First-principles data

According to OFR2, Cd3ZnSeTe3 in Pmm2 has a unit cell volume of 248.3 Å³, a number of formula units Z of 1 and a volume per atom of 31.03 Å³.

At the r2SCAN+rVV10 level, In2BaTe4 in I422, #97 shows a unit cell volume (14 atoms) of 523.0 Å³.

According to r2SCAN+rVV10, SnHfCl6 in P312, #149 has a unit cell volume of 237.1 Å³ and a number of formula units Z of 1.

According to PET-OMat-S+D3(BJ) (machine-learned potential), Al2Ga2BAs5 in R3m, #160 has a unit cell volume (hexagonal axes, Z = 3) of 629.8 Å³.